crystal & symmetry & functional & E$_{form}$ [eV per atom] \\
\hline
Ba$_{5}$Ir$_{2}$ & No. 15 & DFT-r2SCAN & -0.17 \\
Rb$_{2}$MnGeI$_{6}$ & No. 1 & r2SCAN+U+rVV10 & -1.00 \\
MnCo$_{2}$ & No. 139 & DFT-r2SCAN & -0.14 \\
Zn$_{2}$PN$_{3}$ & No. 36 & DFT-PBE & -0.35 \\
Au$_{2}$AgSn$_{4}$ & No. 166 & DFT-HSE06 & -0.05 \\
Th$_{5}$Ag$_{2}$Sb & No. 140 & r2SCAN+rVV10 & -0.22 \\
Ta$_{2}$Ti$_{4}$CN$_{2}$ & No. 5 & r2SCAN+SOC & -1.11 \\
InYAl & P63/mmc & DFT-PBEsol & -0.49 \\